crystal  space group  theory  result
strontium magnesium palladium phosphide (Sr2MgPd4P3)  No. 115  r2SCAN  bare conduction-electron plasma energy E_p 3.80 eV; lowest unscreened intraband plasma energy over electric-field directions 3.33 eV; lowest volume plasmon energy E_p 14.28 eV; negative of the ratio of the real to the imaginary part of the permittivity at 633 nm 0.31; solar energy absorption of an opaque layer 47 %; visible transmittance T_vis at a film thickness of 10 nm 46 %
Y2ScRuGa3Ge2  No. 38  r2SCAN  bare conduction-electron plasma energy E_p 2.01 eV; lowest unscreened intraband plasma energy over electric-field directions 1.70 eV; lowest volume plasmon energy E_p 15.24 eV; solar energy absorption of an opaque layer 50 %; visible transmittance T_vis at a film thickness of 10 nm 21 %; spectral extent of optical hyperbolicity 0.00 eV